DFT results

When KCuSe (Cmcm) (keeping the KCuS lattice) is calculated with DFT (PBEsol), the frequency of the lowest Γ-point optical mode (negative values denote imaginary frequencies) is 25.19 cm⁻¹, the ⟨ε$_∞$⟩ is 4.388 and the isotropically averaged refractive index n(λ → ∞) is 2.095.

When V8Au (I4/mmm) (+2% biaxial strain in the (001) plane, other dimensions held) is calculated with PET-OMat-S (machine-learned potential), the frequency of the lowest Γ-point optical mode (negative values denote imaginary frequencies) is 96.40 cm⁻¹.

When In$_4$NP$_2$Bi (Pmm2) is calculated with PET-OMAD-S (machine-learned potential), the frequency of the lowest Γ-point optical mode (negative values denote imaginary frequencies) is 26.79 cm⁻¹.

When CdHgTe$_2$ (R3m) is calculated with r2SCAN meta-GGA, the frequency of the lowest Γ-point optical mode (negative values denote imaginary frequencies) is 23.00 cm⁻¹ and the in-plane (⊥ c) lattice thermal conductivity at room temperature is 1.567 W/(m K).